Simulation summary

DFT-PBEsol predicts that CdB2PbO6 (space group R-3) has a bulk modulus of 127 GPa.
DFT (r2SCAN) gives Sr3Au4Zn4 (space group Immm) an average Bader volume of Sr of 19.5 Å³, an average Bader volume of Au of 30.8 Å³ and an average Bader volume of Zn of 18.8 Å³.